DFT results

When Be_B in tetragonal Sr₂CaBN₃ [No. 123] (defect formation energy minimized over growth conditions) is calculated with r2SCAN with HSE06 band edges, the formation energy with Fermi level in mid gap is -0.03 eV.